- hexagonal Mn2Si in P-62m, No. 189: r²SCAN Mn 3d electron count per atom (filled states) 5.8, centroid of the occupied Mn 3d PDOS (E_F = 0) -2.33 eV, Si 3p electron count per atom (filled states) 3.2, centroid of the occupied Si 3p PDOS (E_F = 0) -3.88 eV
- tetragonal ordered In0.5Ga0.5N in I-42d, No. 122, temperature: 300: r2SCAN+rVV10 c-axis lattice thermal conductivity at 300 K from the Boltzmann transport equation with r2SCAN 61.71 W/(m·K)
- CdSiAsP in I-42d, random alloy: HSE06 calculated band gap with SOC 1.81 eV
- bixbyite In2O3, Sn replacing In paired with Zr replacing In: HSE06 net spin moment at charge +2 0 Bohr magnetons